Computed values

r2SCAN predicts that Y4Rh5In (P4/mmm) has a hull distance of 44 meV atom⁻¹, an E<sub>coh</sub> of 5.41 eV atom⁻¹, a density of states at the Fermi energy of 0.42 per eV per atom, a bare linear specific-heat coefficient γ<sub>b</sub> of 10.0 mJ/(mol K²) and a calculated density of 8.51 g/cc.
r2SCAN gives Pb<sub>3</sub>La<sub>5</sub>As (P6<sub>3</sub>/mcm) a hull distance of 16 meV atom⁻¹, an E<sub>coh</sub> of 4.49 eV atom⁻¹, a density of states at the Fermi energy of 0.15 per eV per atom, a bare linear specific-heat coefficient γ<sub>b</sub> of 3.06 mJ/(mol K²), a calculated density of 7.68 g/cc and an E<sub>form</sub> (SOC) of -1.073 eV atom⁻¹.
r2SCAN predicts that RhNi<sub>2</sub>Mo (Pmmn) has a hull distance of 30 meV atom⁻¹, an E<sub>coh</sub> of 5.20 eV atom⁻¹, a density of states at the Fermi energy of 0.91 per eV per atom, a bare linear specific-heat coefficient γ<sub>b</sub> of 8.52 mJ/(mol K²) and a calculated density of 10.56 g/cc.
PBEsol+DMFT gives NiCo<sub>3</sub>Ru (R3m) a Sommerfeld parameter γ of 55.30 mJ/(mol K²).
PBEsol+DMFT gives Mo<sub>2</sub>CrNbC<sub>2</sub>N<sub>2</sub> (P-3m1) a Sommerfeld parameter γ of 8.008 mJ/(mol K²).
harmonic phonons (r²SCAN+U, with PBEsol+U's Born charges) predicts that LiCrC<sub>2</sub>O<sub>6</sub> (R-3) (element: Li) has an ω<sub>upper</sub>/ω<sub>lower</sub> of the lowest-lying phonon gap (r2SCAN+U, 1 if none) of 1.02, a phonon zero-point energy E<sub>ZP</sub> from r2SCAN with a Hubbard U correction of 111.4 meV atom⁻¹, a phonon entropy at 298 K calculated with r²SCAN+U of 127 J/(mol K), a r2SCAN+U harmonic constant-volume heat capacity at 298 K of 147 J/(mol K), a r2SCAN+U lithium phonon band center of 288 cm^-1 and a r2SCAN+U mean force constant of Li of 36 N/m.
r²SCAN+rVV10 gives RbCuPuTeSe2 (P21/m) a hull distance of 9 meV atom⁻¹, an E<sub>coh</sub> of 3.99 eV atom⁻¹, a density of states at the Fermi energy of 0.44 per eV per atom, a bare linear specific-heat coefficient γ<sub>b</sub> of 6.30 mJ/(mol K²), a calculated density of 6.22 g/cc and an E<sub>form</sub> (SOC) of -1.232 eV atom⁻¹.
PBEsol+DMFT predicts that Sn<sub>3</sub>V<sub>2</sub>Se<sub>10</sub> (P-3m1) has a Sommerfeld parameter γ of 95.03 mJ/(mol K²).
Experiment gives ZnSe (F-43m) a linear thermal expansion coefficient of 7.6 10⁻⁶/K (300 K). Experiment gives ZnSe (sphalerite, F-43m) a linear thermal expansion coefficient of 7.1 10⁻⁶/K, a linear thermal expansion coefficient of 7.2 10⁻⁶/K and a heat capacity of 49 J/(mol K). Experiment gives ZnSe (zincblende, F-43m) a Grüneisen parameter of 0 (low-temperature limit, from thermal expansion). PET-OMAD-S (machine-learned potential) predicts that wurtzite ZnSe has a softest optical mode frequency at q = 0 (negative if unstable) of 54.42 cm^-1, a mean linear expansion coefficient α at room temperature of 8.922 ×10⁻⁶ K⁻¹, a CTE perpendicular to c at room temperature of 8.996 ×10⁻⁶ K⁻¹, a linear thermal expansivity along c at room temperature of 8.775 ×10⁻⁶ K⁻¹, a Grüneisen parameter at room temperature of 0.969 and a heat capacity at constant pressure (300 K) of 47.70 J/(mol K).
r2SCAN gives NiFe<sub>2</sub>W (I-4m2) a hull distance of 203 meV atom⁻¹, an E<sub>coh</sub> of 5.34 eV atom⁻¹, a density of states at the Fermi energy of 0.57 per eV per atom, a bare linear specific-heat coefficient γ<sub>b</sub> of 5.40 mJ/(mol K²), a calculated density of 12.17 g/cc and an E<sub>form</sub> (SOC) of 0.150 eV atom⁻¹.
Experiment gives Co2B (I4/mcm) a Sommerfeld coefficient of 13.401 mJ/(mol K²). PBEsol+DMFT gives Co<sub>2</sub>B (I4/mcm) a Sommerfeld parameter γ of 31.89 mJ/(mol K²).
r²SCAN, harmonic, at constant volume gives K<sub>3</sub>As<sub>2</sub>Te<sub>4</sub> (P2<sub>1</sub>/c) a C<sub>v</sub> (r2SCAN, harmonic, T = 298 K) of 218.7 J/(mol K).
r²SCAN+rVV10 predicts that GaAgBa<sub>2</sub> (R3m) has a hull distance of 52 meV atom⁻¹, an E<sub>coh</sub> of 2.98 eV atom⁻¹, a density of states at the Fermi energy of 0.51 per eV per atom, a bare linear specific-heat coefficient γ<sub>b</sub> of 4.76 mJ/(mol K²) and a calculated density of 4.72 g/cc.
r2SCAN predicts that WTiB<sub>3</sub> (Cmcm) has a hull distance of 2 meV atom⁻¹, an E<sub>coh</sub> of 7.06 eV atom⁻¹, a density of states at the Fermi energy of 0.25 per eV per atom, a bare linear specific-heat coefficient γ<sub>b</sub> of 3.00 mJ/(mol K²), a calculated density of 9.51 g/cc and an E<sub>form</sub> (SOC) of -0.809 eV atom⁻¹.
PBEsol+DMFT gives the (10-10) surface of La3Pt2NiIn3 (P-62m) (6.6 Å film) a Sommerfeld parameter γ of 15.417 mJ/(mol K²).
r2SCAN gives Zn<sub>4</sub>Pd<sub>2</sub>Ba<sub>3</sub> (C2/m) a hull distance of 46 meV atom⁻¹, an E<sub>coh</sub> of 2.64 eV atom⁻¹, a density of states at the Fermi energy of 0.57 per eV per atom, a bare linear specific-heat coefficient γ<sub>b</sub> of 12.15 mJ/(mol K²) and a calculated density of 6.17 g/cc.
PBEsol+DMFT gives Ni<sub>2</sub>ScLa (Amm2) a Sommerfeld parameter γ of 7.044 mJ/(mol K²).
r2SCAN gives Ag<sub>3</sub>In with 2/5 of the In sublattice occupied by Pb a ΔV/V on formation from the elements of -4.90 %, a formation energy relative to the pure elements of 0.0193 eV/atom and an energy above the convex hull of competing phases of 0.047 eV/atom.
r2SCAN predicts that Ga<sub>4</sub>Pt<sub>3</sub>IrCa<sub>2</sub> (P-4m2) has a hull distance of 0.0 meV atom⁻¹, an E<sub>coh</sub> of 4.87 eV atom⁻¹, a density of states at the Fermi energy of 0.35 per eV per atom, a bare linear specific-heat coefficient γ<sub>b</sub> of 8.2 mJ/(mol K²), a calculated density of 10.19 g/cc and an E<sub>form</sub> (SOC) of -0.881 eV atom⁻¹.
r2SCAN predicts that Y<sub>4</sub>CSe (P2/m) has a hull distance of 87 meV atom⁻¹, an E<sub>coh</sub> of 5.29 eV atom⁻¹, a density of states at the Fermi energy of 0.49 per eV per atom, a bare linear specific-heat coefficient γ<sub>b</sub> of 6.96 mJ/(mol K²) and a calculated density of 4.73 g/cc.
PBEsol+DMFT predicts that MoRhO<sub>5</sub> (Amm2) (at 2 GPa) has a Sommerfeld parameter γ of 5.929 mJ/(mol K²).
r2SCAN gives Zn<sub>3</sub>NiTa<sub>2</sub> (P6<sub>3</sub>/mmc) a hull distance of 40 meV atom⁻¹, an E<sub>coh</sub> of 4.32 eV atom⁻¹, a density of states at the Fermi energy of 0.62 per eV per atom, a bare linear specific-heat coefficient γ<sub>b</sub> of 8.82 mJ/(mol K²), a calculated density of 12.15 g/cc and an E<sub>form</sub> (SOC) of -0.161 eV atom⁻¹.
PBEsol+DMFT predicts that Co<sub>2</sub>ScYMg<sub>3</sub> (C2/m) has a Sommerfeld parameter γ of 14.602 mJ/(mol K²).
PBEsol+DMFT predicts that NbMo2In9 (Fmmm) has a Sommerfeld parameter γ of 48.30 mJ/(mol K²).
PBEsol+DMFT gives V<sub>5</sub>S<sub>4</sub>Se<sub>6</sub> (P3m1) a Sommerfeld parameter γ of 45.23 mJ/(mol K²).
r2SCAN gives Cu<sub>11</sub>Sb<sub>3</sub> with 11/22 substitution of Cu atoms by Pt and 2/6 substitution of Sb atoms by In a ΔV/V on formation from the elements of -10.2 %, a formation energy relative to the pure elements of -0.206 eV/atom and an energy above the convex hull of competing phases of 0.11 eV/atom.
r²SCAN+rVV10 predicts that Bi<sub>2</sub>Th<sub>3</sub>N<sub>2</sub> (C2/m) has a hull distance of 0.0 meV atom⁻¹, an E<sub>coh</sub> of 6.33 eV atom⁻¹, a density of states at the Fermi energy of 0.03 per eV per atom, a bare linear specific-heat coefficient γ<sub>b</sub> of 0.42 mJ/(mol K²), a calculated density of 10.69 g/cc and an E<sub>form</sub> (SOC) of -1.511 eV atom⁻¹.
PET-OMAD-S (machine-learned potential) predicts that SnSi11 (Pmm2) has a softest optical mode frequency at q = 0 (negative if unstable) of 61.54 cm^-1, a mean linear expansion coefficient α at room temperature of 1.617 ×10⁻⁶ K⁻¹, a Grüneisen parameter at room temperature of 0.245, a heat capacity at constant pressure (300 K) of 246.6 J/(mol K) and an entropy S at T = 298.15 K of 273.2 J/(mol K).
r²SCAN+rVV10 gives IrZnCl<sub>6</sub> (C2) a hull distance of 0.0 meV atom⁻¹, an E<sub>coh</sub> of 3.11 eV atom⁻¹, a density of states at the Fermi energy of 0.59 per eV per atom, a bare linear specific-heat coefficient γ<sub>b</sub> of 11.12 mJ/(mol K²), a calculated density of 4.36 g/cc and an E<sub>form</sub> (SOC) of -0.980 eV atom⁻¹.
In experiments on MnB2 (P6/mmm), the band gap is 0 eV (a metal, no gap) and the Sommerfeld coefficient is 4.44 mJ/(mol K²). r²SCAN+DMFT at 600 K with a fixed double counting, paramagnetic predicts that ReB2-type MnB<sub>2</sub> (P6<sub>3</sub>/mmc) (double counting: fixed, bands: r2scan, kelvin: 600) has a charge gap of the paramagnetic DMFT solution of 0.0 eV, a DMFT mass renormalization of 1.32, a linear specific-heat coefficient γ (DMFT, per f.u.) of 2.7 mJ/(mol K²), a maximum single-axis long-lived local moment of the paramagnetic phase from DMFT of 0.14 μ_B and a largest DMFT instantaneous local moment m<sub>inst</sub> along the spin quantisation axis of 1.83 μ_B.
r2SCAN predicts that PbCdPAs (I2<sub>1</sub>2<sub>1</sub>2<sub>1</sub>) has a softest optical mode frequency at q = 0 (negative if unstable) of 43.21 cm^-1, a mean linear expansion coefficient α at room temperature of 5.405 ×10⁻⁶ K⁻¹, a Grüneisen parameter at room temperature of 0.617, a heat capacity at constant pressure (300 K) of 94.48 J/(mol K) and an entropy S at T = 298.15 K of 158.92 J/(mol K).
PBEsol+DMFT predicts that Co<sub>2</sub>MgCaSi<sub>2</sub> (P-3m1) (at 3 GPa) has a Sommerfeld parameter γ of 17.478 mJ/(mol K²).